Task: estimate the SG4 result for As_Si (3-fold site) in Cu4 Hf3 Si4 in C2/m (1 in 12) (remark: doubtful: it includes the strain energy of another functional's geometry).
Answer: substitution energy 0.53 eV

Q: What does LDA give for W_Sc (5-fold site) in Al1 Ru2 Sc8 in Cm (1 in 24) (remark: doubtful: it includes the strain energy of another functional's geometry)?
A: The substitution energy is 1.69 eV.

Q: What does PBEsol give for Al_C in rhombohedral BaCN₂ (1 in 12)?
A: The substitution energy is 3.50 eV.

Task: estimate the rev-vdW-DF2 result for Ta_Hf in Ge1 Hf2 in I4/mcm (1 in 16) (remark: doubtful: it includes the strain energy of another functional's geometry).
Answer: substitution energy 0.53 eV

Task: estimate the PET-OMat-S (machine-learned potential) result for Pb_Sc (site 2 of 4) in In1 N6 Sc4 Y1 in Pm (1 in 16).
Answer: substitution energy 6.48 eV

Task: estimate the PET-OMat-S (machine-learned potential) result for Cr_Si in Cu2 Se4 Si1 Zn1 in Pmn2₁ (1 in 4).
Answer: substitution energy 0.57 eV

Q: What does optPBE-vdW give for Bi_Se (next to 1 Cu and 2 Sb) in Ba1 Cu2 Sb2 Se6 in P-1 (1 in 18) (remark: doubtful: it includes the strain energy of another functional's geometry)?
A: The substitution energy is 1.05 eV.

Q: What does MACE-MPA-0 (machine-learned potential) give for Sn_In in Ag3 In1 in C2/m (1 in 8)?
A: The substitution energy is 0.15 eV.